crystal, symmetry, method, remark, computed bandgap energy [eV]
LiErO2, I41/amd, DFT (r2SCAN), 4f levels left out, 5.04